According to DFT-PBEsol, rocksalt sodium iodide has a cell volume V (Z = 4) of 263.2 Å³.

According to DFT-PBEsol, Sc3CoAg2 in Cmmm has a unit cell volume of 425.6 Å³ and a number of formula units Z of 4.

According to DFT-r2SCAN, Cu$_{2}$ZnSiSe$_{2}$S$_{2}$ in P1, triclinic has a unit-cell volume of 155.7 Å³, a number of atoms in the cell of 8 and a volume per atom of 19.46 Å³.

According to DFT-HSE06, Na$_{2}$SnGeI$_{6}$ in R3, rhombohedral (remark: doubtful: this method may have relaxed the cell to another structure than the given one) has a unit cell volume (hexagonal axes) of 1253 Å³ and a number of atoms in the cell of 30.